First-principles data

[the study of adsorption in HSE06+D4 (starting from r²SCAN's structures)] V3W intermetallic (space group Cmmm, No. 65), (0 0 1) surface plane: adsorption energy of CO by HSE06+D4 = -3.93 eV